Computed values

InAuMn2 in P4/mmm, tetragonal
functional: DFT (PBE)
unit cell volume: 69.11 Å³
number of formula units Z: 1
volume per atom: 17.28 Å³